Simulation summary

When monoclinic BaScSnWO₅N (Cm) is calculated with r2SCAN, the unit cell volume (Z = 2) is 277.2 Å³.